Computed values

r2SCAN+D4 predicts that La3As2Cl2 [#166] has a volume of the unit cell (hexagonal axes, Z = 3) of 631.5 Å³.
HISS predicts that PbSn3Te3Se [Amm2] has a volume of the unit cell of 510.2 Å³, a number of atoms in the cell of 16 and a volume per atom of 31.89 Å³.
PBEsol predicts that Co5NiSe8 [#216] has a volume of the unit cell of 912.8 Å³ and a number of formula units Z of 4.
PET-OMat-S (machine-learned potential) predicts that CsNaMg2As2 [#99] has a volume of the unit cell (6 atoms) of 178.8 Å³ and a volume per atom of 29.80 Å³.